First-principles data

We ran hybrid DFT (HSE06) on monoclinic MoNb10 in C2/m (external pressure of 8 GPa) and found that its mean atomic volume is 16.9 Å3/atom.
We ran DFT (r2SCAN) on Mg8CuAg2 in C2/m and found that its mean atomic volume is 19.6 Å3/atom.